Calculated properties

the Nb-V-Co-Rh compound Nb$_3$V$_3$CoRh (R3) was studied in PET-OMat-S (machine-learned potential), where its conventional cell volume (hexagonal axes, Z = 3) equals 361.1 Å³ and its volume per atom equals 15.05 Å³.
Within revPBE, manganese tetraboride (P2$_1$/c) is found to have a unit-cell volume of 146.2 Å³ and a number of atoms in the cell of 20.
Within PET-OMAD-S (machine-learned potential), the magnesium boride Mg$_2$B (R$\bar{3}$m) is found to have a unit cell volume (hexagonal axes) of 282.3 Å³, a number of formula units Z of 6 and a volume per atom of 15.68 Å³.
the zirconium palladium aluminum silicide Zr$_3$PdAl$_3$Si$_2$ (P$\bar{6}$2m) was studied in optB86b-vdW, where its volume of the conventional unit cell equals 152.4 Å³ and its number of formula units Z equals 1.